DFT results

r2SCAN gives Pd4Cu5 in I4/mmm a bulk modulus of 172 GPa. r2SCAN+U gives Na2MgMnO4 in P2/m a bulk modulus of 123 GPa.